DFT results

Pt3Ag (space group P4/mmm) | DFT-r2SCAN | formation energy: 0.0 eV per atom
SrMgAuGa2 (space group Imm2, no. 44) | DFT-r2SCAN | bare Drude plasma energy: 5.12 eV | unscreened plasma energy (minimum over polarisation directions): 4.63 eV | lowest plasmon energy: 11.81 eV | percentage of solar radiation absorbed by an opaque slab: 40 % | light transmittance τv of a 10 nm layer: 17 % | spectral width of the hyperbolic regime: 0.00 eV
TmTe5 (space group Cmcm, no. 63) | vdW-DF-cx | crystallographic density Dx: 6.59 g cm⁻³ | energy above the convex hull of competing phases: 100 meV/atom | DOS(EF): 0.30 per eV per atom
MgLi2SiSe4 (space group I-42m, no. 121) | DFT-PBEsol (remark: without LO-TO splitting) | highest-frequency Γ mode without LO–TO splitting: 441 cm⁻¹
Fe2MnGa(100) surface (space group P4/mmm, no. 123), FeMn-terminated, with FeGa beneath | DFT-r2SCAN | work function φ: 3.9 eV
TiSn2V2S6 (space group C2/m) | DFT-r2SCAN | elastic modulus c44: 18.1 GPa | elastic modulus c55: 21.0 GPa | elastic modulus c66: 35.3 GPa | elastic modulus c15: 0.8 GPa | elastic modulus c25: -1.9 GPa | elastic modulus c35: -1.2 GPa
BaLaSi (space group Pnma, no. 62) | DFT-r2SCAN | La NQCC (absolute value): 43.9 MHz | highest ν_NQR(La): 8.79 MHz | Vzz at the Si nucleus: 0.61 ×10²¹ V/m² | EFG asymmetry parameter η at the Si site: 0.04
CdZn3Se2Te2 (space group P3m1, no. 156) | PET-MAD-S 1.6 (machine-learned potential) | cell volume per atom: 27 Å3/atom
Sc2Si3Ge (space group R-3m) | DFT-PBEsol | formation energy: -0.4 eV per atom
HfZr2Ga9 (space group P4/mmm) | DFT-r2SCAN | formation energy: -0.4 eV per atom
YInSe3 (space group R3m, no. 160) | r2SCAN+rVV10 | G: 16.1 GPa | Young's modulus: 42.0 GPa | Poisson's coefficient ν: 0.31 | crystallographic density Dx: 5.06 g cm⁻³ | B: 34.5 GPa | universal anisotropy: 0.98
TiCo5 (space group P-62m) | DFT-PBEsol | lowest optical phonon frequency at Γ (imaginary shown as negative): 162.1 cm⁻¹
C18H20Ag2N4O6S2 (space group P-1, no. 2) | r2SCAN+rVV10 | G: 6.9 GPa | Young's modulus: 18.0 GPa | Poisson's coefficient ν: 0.31 | crystallographic density Dx: 2.18 g cm⁻³ | B: 13.9 GPa | universal anisotropy: 5.1
Sm2Tl (space group Pmmn, no. 59) | DFT-r2SCAN | bare plasma frequency ωpl: 1.91 eV | rms Fermi velocity ⟨v_F²⟩^(1/2): 2.99 ×10⁵ m/s | bulk resistivity × electron mean free path: 42.6 ×10⁻¹⁶ Ω m² | lowest free-carrier plasma energy: 1.83 eV | maximum plasma energy ħω_p: 2.00 eV | resistivity–mean free path product along the best axis: 38.5 ×10⁻¹⁶ Ω m²
Ca2MgGaN (space group P4/mmm, no. 123) | DFT-r2SCAN | R at λ = 450 nm: 37 % | R at λ = 550 nm: 29 % | R at λ = 633 nm: 35 % | R at λ = 650 nm: 35 %
ZnNi9O10(10-1) surface (space group P-1, no. 2), terminated by 2 O (out of Ni2O2), with 2 Ni (out of Ni2O2), Ni2O2 and ZnNiO2 beneath | r2SCAN+U | magnetic moment within the atomic spheres of the uppermost Ni atoms: 1.52 μB